Calculated properties

Sc₂AsSe [No. 12] was studied in DFT-PBEsol, where its unit cell volume (8 atoms) equals 157.4 Å³ and its volume per atom equals 19.67 Å³. Au₃Ag₅Sn₈ [No. 6] was studied in MACE-MPA-0 (machine-learned potential), where its unit cell volume (Z = 1) equals 384.7 Å³ and its volume per atom equals 24.05 Å³. Rh₃Pb₂S₂ [No. 166] was studied in optB88-vdW, where its unit cell volume (hexagonal axes, Z = 3) equals 418.5 Å³. Within DFT-PBE, ThRuGa₂ [No. 63] is found to have a unit cell volume (16 atoms) of 314.4 Å³.